First-principles data

We ran DFT-PBEsol on ordered Ta<sub>0.5</sub>Nb<sub>0.5</sub>As (space group Pc, #7) and found that its isotropic shear modulus μ (Hill approximation) is 104.8 GPa, its Hill Young's modulus E<sub>H</sub> is 264.4 GPa, its Γ-point frequency of the computational cell's topmost phonon branch is 295.8 1/cm, its E<sub>mix</sub> (ref. TaAs and NbAs, both I41md) is -1.864 meV atom⁻¹, its Poisson's ratio from the Hill-averaged bulk and shear moduli is 0.261 and its polycrystalline longitudinal elastic wave velocity v<sub>l</sub> is 5.611 km s⁻¹.